At the r2SCAN+rVV10 level, monoclinic PtLa₄N₂Te₂ (No. 12) shows an effective mass mn* for electrons 10° away from the c axis of 0.66 m₀, an electron effective mass me* along the b direction of 0.81 m₀ and a conduction-band effective mass 10° off the bc-plane normal of 1.6 m₀. According to r2SCAN+rVV10, monoclinic C₅H₁₃ClN₂O₂ (No. 4) has an electron effective mass me* along the b direction of 3.9 m₀ and an electron effective mass along a of 6.9 m₀.